Computed values

When tetragonal Ga₂Pt₂NiFeTi₂ [No. 115] is calculated with r2SCAN with spin–orbit coupling, the MAE density is -0.22 MJ/m³.
When monoclinic HgMnSe₂O₈ [No. 12] is calculated with r2SCAN with spin–orbit coupling, the MAE density is 0.048 MJ/m³ and the magnetic anisotropy ΔE is 0.053 meV per magnetic atom.
When tetragonal RuAg₃O₄ [No. 91] is calculated with r2SCAN with spin–orbit coupling, the MAE density is -1.12 MJ/m³ and the magnetic anisotropy ΔE is -0.75 meV per magnetic atom.
When orthorhombic Al₂MnY [No. 63] is calculated with r2SCAN with spin–orbit coupling, the MAE density is 0.14 MJ/m³, the magnetic anisotropy ΔE is 0.068 meV per magnetic atom, the anisotropy field B_a is 0.74 T, the magnetic hardness parameter √(K/(μ₀M_s²)) is 0.89, the theoretical maximum energy product is 45 kJ/m³ and the spin magnetization is 0.47 T.